At the HSE06 hybrid DFT level, NiCu2Ag2 [Cm] shows a volume of 13.9 A^3/atom. According to r2SCAN meta-GGA, ErVGe [P4/nmm] has a volume of 18.8 A^3/atom. According to derived from AMSET without the carriers' screening of phonons (r2SCAN's bands fitted to HSE06's, with spin-orbit coupling), and from the phonons' Boltzmann equation (r2SCAN+rVV10), ordered Mg0.4Hg0.2Zn0.4Se [I-4m2] has a peak n-type ZT at 900 K with the lattice thermal conductivity scaled from 300 K of 0.319. At the r2SCAN with HSE06 band edges level, substitutional N on the S site (N_S) in CdGa4P4S [R3m] shows a trap level Et − Ev (0/−1) of 0.06 eV and a trap depth Ec − Et (0/−1) of 2.30 eV. According to r2SCAN+rVV10, Ra3TiS5 [I4/mcm] has a formation energy relative to the convex hull of 0.0 meV atom⁻¹, a cohesive energy of 4.97 eV/atom, a crystallographic density Dx of 5.59 g/cm3 and a formation energy E_f calculated with spin–orbit coupling (SOC) of -2.150 eV/atom. According to HSE06 hybrid DFT, SrHf(PO4)2 [C2/m] has a computed E_gap of 6.63 eV. At the r2SCAN meta-GGA level, V2CrH6 [Immm] shows a net magnetization of 0.00 Bohr magnetons per atom. At the r2SCAN meta-GGA level, the (010) surface of TiW3 [Immm] shows a surface formation energy of 3.12 J/m². According to r2SCAN meta-GGA, Zr4C3P [P6_3/mmc] has an interband imaginary permittivity ε″ at 0.5 eV of 8.5, an interband imaginary permittivity ε″ at 0.75 eV of 9.5, an interband imaginary permittivity ε″ at 1 eV of 18, an interband imaginary permittivity ε″ at 1.25 eV of 26, an interband imaginary permittivity ε″ at 1.5 eV of 29 and an interband imaginary permittivity ε″ at 2 eV of 12. At the r2SCAN meta-GGA level, Sc5MgIn2 [Amm2] shows a volume dependence of the magnetic moment, ∂ln m/∂ln V of 0.20 and a bulk modulus −V(∂P/∂V) of 64.3 GPa. At the r2SCAN meta-GGA level, the (110) surface of Co3In2O8 [C2/m] (O-terminated, with O and In beneath) shows a change in distance of the outermost O atoms from the slab midplane on relaxation of 0.01 angstrom. According to r2SCAN+U, CrO(PO4) [Pnma] has a largest sphere-integrated spin magnetic moment of 0.83 μ_B and an energy of the lowest competing magnetic order relative to the lowest altermagnetic order of -7.4 meV per magnetic atom. According to PBE0, La2LuAlO6 [P2_1/c] has a computed E_gap of 6.86 eV. At the GW (G₀W₀@r2SCAN) level, Al2WO6 [Pbcn] (start: r²SCAN) shows a computed E_gap of 4.53 eV. At the r2SCAN meta-GGA level, Sr5MgSe4S2 [C2/m] shows an average distance from S to its 6 nearest neighbors of 3.010 angstrom and an average distance from Se to its 6 nearest neighbors of 3.062 angstrom. According to r2SCAN meta-GGA, Ni2Zn2Ga [C2/m] has a PDOS(EF) of nickel 3d orbitals per eV per atom of Ni of 0.38, a PDOS(EF) of zinc 3d orbitals per eV per atom of Zn of 0.008, a PDOS(EF) of gallium 4s orbitals per eV per atom of Ga of 0.044 and a PDOS(EF) of gallium 4p orbitals per eV per atom of Ga of 0.31.